Calculated properties

Q: What does r2SCAN meta-GGA give for Ti2NbPt3 (Imma)?
A: The volume scaling exponent of the magnetic moment is 2.62 and the B is 219 GPa.

Q: What does r2SCAN meta-GGA give for tetragonal Pd3Si (I-4)?
A: The average volume per atom is 14.3 Å^3/atom.

Task: estimate the r²SCAN+rVV10 result for amorphous Sb20As10Se53Te17 (remark: a learned potential made the glass; this method failed its lab check; its conductivities tend to be low).
Answer: κ_AF at 300 K 0.153 W/mK and thermal diffusivity at 300 K 0.119 mm²/s

Q: What does r2SCAN meta-GGA give for tetragonal Zn2Ni5Sb (I4/mmm)?
A: The zz component of the Zn electric-field-gradient tensor in its principal axis system is -1.50 ×10²¹ V/m², the Zn-site field-gradient asymmetry parameter is 0.00, the unsigned quadrupole coupling constant (QCC) of Zn is 4.44 MHz, the highest Zn NQR frequency is 1.33 MHz, the zz component of the Sb electric-field-gradient tensor in its principal axis system is 1.21 ×10²¹ V/m² and the Sb-site field-gradient asymmetry parameter is 0.00.

Q: What does r2SCAN meta-GGA give for orthorhombic NaScB4H16 (Cmcm) (remark: has imaginary modes)?
A: The ion-clamped dielectric constant is 2.50, the refractive index is 1.58, the double refraction is 0.010, the sub-bandgap reflectance is 0.051, the high-frequency polarizability α_∞ is 17.0 Å³ per formula unit and the largest ω_LO among the polar modes is 2597 cm⁻¹.

Task: estimate the r²SCAN+rVV10 result for cubic ScLiRb2Br6 (Fm-3m).
Answer: n-type DOS effective mass 10 mₑ, conduction-band effective DOS at 300 K 8.1e+20 cm^-3, energy offset of the second conduction band from the first 0.00 eV, hole effective mass 1.5 mₑ, effective hole mass for density of states calculations 5.8 mₑ and hole effective density of states (Nv) at 300 K 3.5e+20 cm^-3

Q: What does HSE06 hybrid DFT give for tetragonal TlCs4I5 (I4)?
A: The theoretical E_g^dir is 4.30 eV, the bandgap calculated with spin–orbit coupling (SOC) is 3.84 eV and the theoretical SOC-corrected minimum direct gap is 3.84 eV.

Task: estimate the PET-OMat-S (machine-learned potential) result for Fe6ZnGe (P4/mmm).
Answer: C44 105.7 GPa and ν (Hill average) 0.322

Q: What does GGA-PBEsol give for tetragonal NiK2Sr2O2S2 (I4/mmm)?
A: The C13 is 29.27 GPa, the C33 is 99.96 GPa, the C44 is 27.12 GPa, the maximum local spin moment is 0.784 Bohr magnetons, the ν (Hill average) is 0.290 and the longitudinal sound velocity v_l (polycrystalline) is 4.945 km s⁻¹.

Q: What does r2SCAN meta-GGA give for tetragonal Ga7ZnSr2 (P-4m2)?
A: The Sr 4d partial density of states at the Fermi level per eV per Sr atom is 0.22, the Zn 3d partial density of states at the Fermi level per eV per Zn atom is 0.011, the Ga 4s partial density of states at the Fermi level per eV per Ga atom is 0.044 and the Ga 4p partial density of states at the Fermi level per eV per Ga atom is 0.23.

Q: What does r²SCAN+rVV10 give for a-Si0.79Ti0.16Mg0.05Ox (remark: a learned potential made the glass)?
A: The clamped-ion relative permittivity is 2.38 and the static dielectric constant κ is 4.76.

Task: estimate the HSE06 hybrid DFT result for orthorhombic MoBa3N4 (Pbca).
Answer: net spin moment 0.00 Bohr magnetons per atom